{"compound": "hexagonal VCu2", "space_group": "P6/mmm", "method": "SevenNet-0 (machine-learned potential)", "remark": "without LO-TO splitting", "top zone-centre optical mode [cm-1]": 264}
{"compound": "Cu4ZnCdSi2S4Se4", "space_group": "P1", "method": "DFT (r2SCAN)", "maximum distance from S to its first-shell neighbors [Å]": 2.542}
{"compound": "monoclinic Ac2HPO2", "space_group": "Cm", "method": "r2SCAN+D4", "shear modulus μ [GPa]": 43, "E-modulus [GPa]": 110}
{"compound": "LuAsO4", "space_group": "P4/nbm", "method": "hybrid DFT (HSE06)", "formation energy per atom [eV/atom]": -2.40}
{"compound": "triclinic C16H26Cl2N4O4Pt", "space_group": "P-1", "method": "r2SCAN+rVV10 shifted to the HSE06 gap", "photon energy hν at the 1 per micron onset of direct absorption [eV]": 3.11, "calculated offset of the absorption onset above the band gap [eV]": 0.29, "photon energy hν at the 10 per micron onset of direct absorption [eV]": 3.18, "589 nm absorption coefficient due to k-conserving transitions [per μm]": 0.00, "maximum theoretical PV efficiency for a 0.5-micrometer-thick absorber (direct absorption only) [%]": 3.7}
{"compound": "film of cubic InAs(111)A on rhombohedral Bi2Se3(0001)", "method": "r2SCAN+rVV10", "ideal work of separation [J/m^2]": 0.45, "shortest nearest-neighbour distance across the interface [Å]": 2.95}
{"compound": "Nd5TeSe4", "space_group": "C2/m", "method": "r2SCAN+rVV10", "degree of elongation of the equilibrium particle shape": 1, "equilibrium morphology flatness": 1.003, "percentage of total facet area from the dominant form in the equilibrium morphology [%]": 67, "Wulff-averaged surface energy [J/m^2]": 0.64, "formation energy E_f of 5 nm NPs [eV/atom]": -1.876, "Wulff shape sphericity Ψ": 0.81}
{"compound": "orthorhombic Sr2CaPt2", "space_group": "Immm", "method": "DFT (r2SCAN)", "abs(CQ) for Ca [MHz]": 5.98, "highest Ca NQR frequency [MHz]": 1.26}
{"compound": "rhombohedral KSbSeTe", "space_group": "R3m", "method": "DFT (r2SCAN)", "cell volume per atom [Å^3/atom]": 32.5}
{"compound": "trigonal Bi4SeS", "space_group": "P-3m1", "method": "rVV10", "formation energy per atom [eV/atom]": -0.19}
{"compound": "orthorhombic Sr2Al2O5", "space_group": "Ima2", "system": "electrons", "method": "HSE06 + SOC", "(S²σ/τ)_max at room temperature [×10¹⁰ W/(m K² s)]": 2.8, "(S²σ/τ)_max at T = 600 K [×10¹⁰ W/(m K² s)]": 7.5, "(S²σ/τ)_max at T = 900 K [×10¹⁰ W/(m K² s)]": 13}
{"compound": "orthorhombic NbVW2S8", "space_group": "Pmm2", "method": "r2SCAN+rVV10", "shear modulus μ [GPa]": 34.7, "E-modulus [GPa]": 86.5, "transverse contraction ratio": 0.24, "calculated density [g/cm^3]": 5.80, "bulk modulus B [GPa]": 41.9, "elastic anisotropy (universal index)": 6.8}
{"compound": "tetragonal La2Rh4InSn3", "space_group": "P-4m2", "method": "DFT (r2SCAN)", "Drude plasma frequency [eV]": 3.71, "Fermi velocity vF (rms) [×10⁵ m/s]": 4.10, "figure of merit ρ0λ [×10⁻¹⁶ Ω m²]": 15.7, "minimum plasma frequency [eV]": 2.46, "ħω_p (max) [eV]": 4.20, "ρ × λ (best axis) [×10⁻¹⁶ Ω m²]": 12.2}
{"compound": "tetragonal CdZnTe2(001) [zincblende (100)] on top of cubic CdSe(100), fit 3", "method": "hybrid DFT (HSE06)", "remark": "not checked against measurements", "valence band offset (CdZnTe2 relative to CdSe) [eV]": 0.81, "conduction band offset (CdZnTe2 relative to CdSe) [eV]": 0.95}
{"compound": "monoclinic WNb", "space_group": "P2_1/m", "method": "PBEsol+DMFT", "long-time d-shell moment in the paramagnet (maximum over sites) [Bohr magnetons]": 0.077, "max. d-shell μ_inst [Bohr magnetons]": 1.715, "quasiparticle mass enhancement 1/Z": 1.048}
{"compound": "rhombohedral Tl3MnIn3Br8", "space_group": "R-3m", "method": "hybrid DFT (HSE06)", "calculated minimum direct band gap [eV]": 2.36, "calculated SOC-corrected band gap [eV]": 2.23}
{"compound": "TiPd2Cu2", "space_group": "C2/m", "method": "DFT (r2SCAN)", "abs(CQ) for Pd [MHz]": 110, "highest Pd NQR frequency [MHz]": 31.9, "Vzz at the Cu nucleus [×10²¹ V/m²]": 1.56, "EFG asymmetry parameter η at the Cu site": 0.75, "abs(CQ) for Cu [MHz]": 8.31, "highest Cu NQR frequency [MHz]": 4.53}
{"compound": "orthorhombic Ca2Mg3Pd4", "space_group": "Cmce", "method": "DFT (r2SCAN)", "volume-specific absorption cross-section σ_abs/V of a small sphere in H₂O (400–700 nm) [μm²/μm³]": 30, "volume-specific absorption cross-section σ_abs/V of a small sphere in H₂O (700–1350 nm) [μm²/μm³]": 4.5}
{"compound": "K6(SeO5)(SeO4)", "space_group": "P41212", "method": "DFT (r2SCAN)", "E_above_hull [meV per atom]": 0.0, "cohesive energy of the solid [eV/atom]": 3.61, "calculated density [g/cm^3]": 3.11}
{"compound": "triclinic C10H8CoN2O6V2", "space_group": "P-1", "method": "hybrid DFT (HSE06)", "calculated VBM–CBM gap [eV]": 3.20}
{"compound": "rhombohedral Rb3PbIn3O8", "space_group": "R-3m", "method": "DFT (r2SCAN)", "basal-plane hole effective mass [mₑ]": 3.3, "effective hole mass along the crystallographic c axis [mₑ]": 13}
{"compound": "orthorhombic CoSe2", "space_group": "Pnnm", "system": "(110) surface, ending in Se over Se and 2 Co", "method": "DFT (r2SCAN)", "E_surf [J/m^2]": 0.71}
{"compound": "VWPd4", "space_group": "P4/mmm", "method": "DFT (r2SCAN)", "N(EF) including spin-orbit coupling [per eV per atom]": 0.62}
{"compound": "thortveitite-type magnesium pyroarsenate", "space_group": "C2/m", "method": "DFT (r2SCAN)", "net magnetic moment μ [μB per atom]": 0.00}